Q: What does r2SCAN+rVV10 shifted to the HSE06 gap give for NH4Cl (P63mc)?
A: The refractive index at long wavelengths is 1.40, the electronic permittivity is 1.96, the refractive index at 589 nm is 1.41, the birefringence at long wavelengths is 0.004, the birefringence at 589 nm is 0.004 and the Abbe number is 49.
Measurements on NH4Cl (solid, Pm-3m) find a refractive index of 1.642 (at 589 nm, cubic) and an electronic permittivity of 2.7.

Task: estimate the HSEsol result for AlGaBeGeN4 (No. 82).
Answer: magnetic moment 0.0 μB per atom